{"compound": "In2GaSn", "space_group": "P4/mmm", "method": "r2SCAN", "mean Bader basin volume (In) [Å³]": 24.6, "mean Bader basin volume (Ga) [Å³]": 22.1, "mean Bader basin volume (Sn) [Å³]": 27.4}
{"compound": "Mg2HfNi9", "space_group": "R-3m", "method": "r2SCAN", "mean Bader basin volume (Mg) [Å³]": 5.5, "mean Bader basin volume (Hf) [Å³]": 13.7, "mean Bader basin volume (Ni) [Å³]": 14.0}
{"compound": "La2NiZn", "space_group": "P21/m", "method": "r2SCAN", "mean Bader basin volume (La) [Å³]": 26.9, "mean Bader basin volume (Ni) [Å³]": 23.4, "mean Bader basin volume (Zn) [Å³]": 24.4}
{"compound": "Ba3LaAu2Ga6", "space_group": "P6/mmm", "method": "r2SCAN", "mean Bader basin volume (Ba) [Å³]": 27.9, "mean Bader basin volume (La) [Å³]": 26.1, "mean Bader basin volume (Au) [Å³]": 32.4, "mean Bader basin volume (Ga) [Å³]": 25.8}
{"compound": "Zr5Fe6Al", "space_group": "Immm", "method": "r2SCAN", "mean Bader basin volume (Zr) [Å³]": 14.7, "mean Bader basin volume (Fe) [Å³]": 18.1, "mean Bader basin volume (Al) [Å³]": 13.9}
{"compound": "Ca3Ag6Ga5", "space_group": "Pmmn", "method": "r2SCAN", "mean Bader basin volume (Ca) [Å³]": 14.2, "mean Bader basin volume (Ag) [Å³]": 22.9, "mean Bader basin volume (Ga) [Å³]": 20.0}
{"compound": "Ca2Au4Al3", "space_group": "Cmce", "method": "r2SCAN", "mean Bader basin volume (Ca) [Å³]": 13.4, "mean Bader basin volume (Au) [Å³]": 30.2, "mean Bader basin volume (Al) [Å³]": 9.3}
{"compound": "Ga5Al4", "space_group": "I4/mmm", "method": "r2SCAN", "mean Bader basin volume (Ga) [Å³]": 18.6, "mean Bader basin volume (Al) [Å³]": 14.3}